First-principles data

Compound; Space group; Functional; Real permittivity ε′ at 633 nm; Imaginary part of the relative permittivity at 633 nm
ZnRh2Ca3; R-3c, No. 167; r2SCAN; -2.5; 12
In4Au3Sr8N5; Immm, No. 71; r2SCAN; 8.9; 13
HgAu2K6O; C2/m, No. 12; r2SCAN; 2.9; 4.0
AgIr2Sc3; P4/mmm, No. 123; r2SCAN; -6.0; 12
K3Ag4F12; Im-3; r2SCAN; -3.4; 0.81
Pd2Fe3; P4/mmm, No. 123; r2SCAN; -7.3; 20
ZnAu6; R-3m, No. 166; r2SCAN; -15; 2.2
Ga2PtSc2; P4/mbm, No. 127; r2SCAN; 7.7; 16
PdNb2Hf; P4mm, No. 99; r2SCAN; -7.5; 29
Ga4Ni3Ca2; Fmmm, No. 69; r2SCAN; -11; 19
Sc4CO2N; I4/mmm; r2SCAN; 4.1; 4.5
Pd2NdAs2; I4/mmm, No. 139; r2SCAN; 0.78; 13
Ag3Ca2Ba; P4/mmm, No. 123; r2SCAN; -0.61; 9.9
Zn6PtSr; P4/mmm, No. 123; r2SCAN; -19; 14
Co3Si; P63/mmc, No. 194; r2SCAN; -4.1; 23
NiPt2Ge; Fmmm, No. 69; r2SCAN; 0.22; 31
Sn2Mn3Se2; R-3m, No. 166; r2SCAN; 3.1; 15
GaIn2F6; C2/m, No. 12; r2SCAN; 0.78; 0.12
Pd2La; Cmcm, No. 63; r2SCAN; 4.9; 15
Cu2Ba3P4; C2/m, No. 12; r2SCAN; 6.2; 8.6
Pd4SnSe8; F-43m; r2SCAN; 6.5; 13
Ga2CaSr; Cmcm, No. 63; r2SCAN; -3.8; 15
Sc2Mg2CuAuZn2; P-4m2; r2SCAN; -4.9; 7.8
GaZnY2; P4/mmm, No. 123; r2SCAN; -1.3; 25
CoPaLi2H8; P2/m, No. 10; r2SCAN; 2.8; 1.7
Zn9Ag2Zr; R-3m, No. 166; r2SCAN; 2.1; 27
MoGaAl4; Cmc21; r2SCAN; 7.8; 27
Sc8C4N; R-3m, No. 166; r2SCAN; 8.4; 12
Pt4TaHf; C2/m, No. 12; r2SCAN; 14; 12
ZnAg2Ba2; C2/m, No. 12; r2SCAN; -9.9; 11
Sn4AuAg3La2; P-4m2, No. 115; r2SCAN; -0.76; 19
ZnAu2Pd2; C2/m, No. 12; r2SCAN; -7.0; 14